1. AgWO3 [Pm-3m]: DFT-r2SCAN cell volume V 59.15 Å³, number of formula units Z 1
2. Mo2NiOsP2 [P-62m]: DFT-r2SCAN conventional cell volume 234.0 Å³, number of atoms in the cell 18, volume per atom 13.00 Å³
3. Hg2Mg3O5 [Immm]: DFT-PBEsol volume of the conventional unit cell 232.7 Å³, number of formula units Z 2, volume per atom 11.64 Å³
4. Pt8Cu [I4/mmm]: DFT-PBEsol unit-cell volume (18 atoms) 264.0 Å³, volume per atom 14.67 Å³